Computed values

PBEsol predicts that HgCdGeSiP₄ (I4̄) has a volume of the unit cell of 344.4 Å³, a number of formula units Z of 2 and a volume per atom of 21.53 Å³.
r2SCAN+U gives Sr2MnTiO6 (Fm-3m) a cell volume of 456.8 Å³, a number of atoms in the cell of 40 and a volume per atom of 11.42 Å³.
r2SCAN gives GdCo2Ga3 (P6/mmm) a unit-cell volume of 279.9 Å³, a number of atoms in the cell of 18 and a volume per atom of 15.55 Å³.
optB86b-vdW gives BaPdI₄O₁₂ (P1) a cell volume of 289.6 Å³ and a number of atoms in the cell of 18.
LDA gives Cu₃Pd (I4/mmm) a cell volume V of 94.85 Å³ and a number of formula units Z of 2.
MACE-MPA-0 (machine-learned potential) predicts that Sn₄MnTe₂Se₃ (Cm) has a volume of the conventional unit cell of 576.4 Å³, a number of formula units Z of 2 and a volume per atom of 28.82 Å³.
PBEsol predicts that NiPdSi₂ (P2₁/m) has a unit cell volume (8 atoms) of 105.9 Å³.
HSE06 predicts that MgCa₂BaSi₂O₈ (P3̄) has a conventional cell volume of 173.9 Å³ and a number of formula units Z of 1.
r2SCAN predicts that Zn₃AuCu₂ (Immm) has a unit cell volume of 325.7 Å³ and a number of atoms in the cell of 24.
r2SCAN gives Ba6Au5P (Immm) a conventional cell volume (Z = 2) of 753.8 Å³ and a volume per atom of 31.41 Å³.
r2SCAN+rVV10 gives SrCa4 (P63/mmc) a unit-cell volume (10 atoms) of 450.1 Å³ and a volume per atom of 45.01 Å³.
rev-vdW-DF2 gives AsS2 (C2/m) a volume of the unit cell (12 atoms) of 274.4 Å³.